Simulation summary

1. β-gallia, pair made of silicon at the gallium position and zinc at the gallium position: DFT-HSE06 (+1/0) CTL above the VBM 0.72 eV, (+1/0) CTL below the CBM 3.47 eV
2. Sr2ZnGa2 (No. 12): DFT-r2SCAN average volume per atom 26.3 Å³/atom
3. Ca2AuP (No. 11): DFT-HSE06 calculated smallest direct gap 1.29 eV, density ρ 5.37 g cm⁻³, energy above the lowest-energy combination of other phases 33 meV per atom
4. HfRu4Al3 (No. 47): DFT-r2SCAN number of electrons in occupied 5d states per Hf atom 2.9, occupied Hf 5d band center relative to the Fermi level -2.96 eV, number of electrons in occupied 4d states per Ru atom 7.5, occupied Ru 4d band center relative to the Fermi level -2.15 eV, number of electrons in occupied 3p states per Al atom 2.0, occupied Al 3p band center relative to the Fermi level -3.47 eV
5. ZnHPO4·H2O (No. 2): r2SCAN+rVV10 closest H–O contact distance 0.97 angstrom, closest P–O contact distance 1.52 angstrom, closest Zn–O contact distance 1.98 angstrom
6. amorphous Ga51Si29W20 oxide: r2SCAN+rVV10 (remark: a learned potential made the glass; this method failed its lab check; its conductivities tend to be low) thermal conductivity at 600 K from Allen-Feldman theory 0.598 W m-1 K-1
7. NiSi(111) on a TaB2(10-12) substrate: r2SCAN+rVV10 interface separation energy 4.11 J/m2, closest atomic contact across the interface 1.97 angstrom, work function difference (NiSi minus TaB2) 0.38 eV
8. nickel antimonide sulfide (No. 198), (100) slab, terminated by SbS over Ni: DFT-r2SCAN vertical relaxation of surface sulfur (negative towards the centre of the slab) -0.09 angstrom, vertical relaxation of surface antimony (negative towards the centre of the slab) 0.06 angstrom
9. ScAlCO (No. 166), 300 K: DFT-r2SCAN cubic-to-harmonic force ratio in percent at classical thermal displacements 14, four-phonon scattering as a percentage of all scattering of heat-carrying phonons 5, percentage contribution of tunneling to thermal conductivity 2
10. SrCaN2 (No. 12): DFT-HSE06 calculated VBM–CBM gap 1.23 eV
11. La4Zr3O12 (No. 1), interstitial oxygen, in the growth environment that most promotes this defect: r2SCAN with HSE06 band edges (remark: further charges may be stable) formation energy with the Fermi level at midgap -0.93 eV
12. VWO4 (No. 11), superlattice, 4/4 stacking: DFT-PBEsol magnetization M 0.20 μ_B/atom
13. La2Al3Si4 (No. 64): DFT-r2SCAN elastic constant C11 115 GPa, elastic constant C12 51.4 GPa, elastic constant C13 49.9 GPa, elastic constant C22 155 GPa, elastic constant C23 53.2 GPa, elastic constant C33 136 GPa
14. Sc2Co21B6 (No. 225): DFT-r2SCAN μ_Sc -0.25 μB, μ_B -0.10 μB
15. Ca3GeO (No. 74), +2.25% biaxial strain parallel to (001): vdW-DF-cx (remark: without LO-TO splitting) maximum zone-center phonon frequency (no LO-TO splitting) 377 cm⁻¹
16. AlSiSe3 (No. 162): r2SCAN+rVV10 formation enthalpy -0.72 eV/atom
17. ScO2 (C2/m): DFT-HSE06 average volume per atom 10.5 Å³/atom
18. Al(OH)2At·2H2O (C2/c): r2SCAN+rVV10 closest O–H contact distance 0.96 angstrom, closest Al–O contact distance 1.85 angstrom, closest H–At contact distance 2.57 angstrom
19. glassy Zr0.48Al0.32Hf0.2O1.84: r2SCAN+rVV10 (remark: a learned potential made the glass) Cahill-Pohl lower limit to the thermal conductivity at room temperature 1.1 W m-1 K-1, high-temperature minimum thermal conductivity (Cahill model) 1.3 W m-1 K-1, longitudinal sound velocity v_l 5.96 km/s, shear wave speed 3.13 km/s
20. K5Cl4F (No. 139): DFT-HSE06 calculated smallest direct gap 6.31 eV, calculated band gap with SOC 6.27 eV
21. HfTaVO6 (No. 102): DFT-HSE06 calculated smallest direct gap 3.03 eV, calculated band gap with SOC 3.02 eV
22. K3NaP2O6F2 (No. 164): DFT-r2SCAN band gap pressure coefficient 115 meV/GPa, calculated hydrostatic deformation potential of the gap (dE_g/dlnV) -4.33 eV, calculated logarithmic volume derivative of the minimum direct bandgap -4.33 eV, bulk modulus under hydrostatic loading 37.8 GPa
23. ZnSnP2(101)/CdSnP2(101), fit 3: r2SCAN+rVV10 with HSE06 band edges (remark: not checked against measurements) valence band offset ΔE_v (positive if lower in CdSnP2) 0.04 eV, conduction band offset ΔE_c (positive if lower in CdSnP2) 0.55 eV
24. C20H20S2 (No. 2), external pressure of 2 GPa: HISS (remark: doubtful) electron effective mass 2.12 m₀
25. CaBiVO5 (No. 14): DFT-r2SCAN mean Bader effective charge Q_B of Ca 1.64 e, mean Bader effective charge Q_B of Bi 1.96 e, mean Bader effective charge Q_B of V 2.25 e, mean Bader effective charge Q_B of O -1.17 e
26. Ag2TeS (No. 8): r2SCAN+rVV10 number of electrons in occupied 3p states per S atom 4.6, band center ε_3p − E_VBM of occupied S states -3.51 eV
27. Y6BiAs3S2 (No. 12): DFT-r2SCAN CIE 1976 lightness 59, CIELAB a* -1, CIELAB yellow-blue coordinate b* -8, C* value in CIELAB color space 8
28. aluminium tantalate (No. 109), iron at the tantalum position: r2SCAN with HSE06 band edges (0/-1) CTL above the VBM 1.39 eV, (0/-1) CTL below the CBM 2.89 eV, (-1/-2) CTL above the VBM 1.78 eV, (-1/-2) CTL below the CBM 2.49 eV, (-2/-3) CTL above the VBM 4.10 eV, (-2/-3) CTL below the CBM 0.18 eV
29. NaInS2 (No. 166): DD-RSH-CAM with spin-orbit coupling calculated VBM–CBM gap 3.45 eV [measured: band gap 2.3 eV]
30. Ca2InGa (No. 123): DFT-r2SCAN In quadrupolar coupling constant C_Q (absolute value) 8.84 MHz, highest NQR transition frequency for In 1.47 MHz, electric field gradient V_zz at Ga -0.29 ×10²¹ V/m², Ga-site field-gradient asymmetry parameter 0.00, Ga quadrupolar coupling constant C_Q (absolute value) 1.18 MHz, highest NQR transition frequency for Ga 0.590 MHz
31. Ni2In-type MnPtGa: DFT-r2SCAN lowest ω_opt(Γ) (< 0 if imaginary) 62.92 cm⁻¹
32. CrTiO3 (No. 2): r2SCAN+U largest site-resolved magnetic moment 2.44 μB, magnetization 0.00 T, FM stabilisation energy against the most favourable competing order -14 meV per magnetic atom